vdW-DF3-opt2 gives NbAu2 (space group P6/mmm) (-1.5% biaxial strain parallel to (11-20)) (remark: doubtful) a mean Fermi speed of 5.692 10⁵ m/s.

mBEEF predicts that B11 AgTi (remark: doubtful) has a mean Fermi speed of 2.692 10⁵ m/s.

HSE12s gives Ru (remark: doubtful) a mean Fermi speed of 9.276 10⁵ m/s.

WC predicts that ZrAu2Ga (space group Fm-3m) (cell parameters taken from ZrCu2Ga) (remark: doubtful) has a mean Fermi speed of 7.594 10⁵ m/s.

DFT-PBEsol gives AgSnBi (space group I4mm) (remark: doubtful) a mean Fermi speed of 8.750 10⁵ m/s.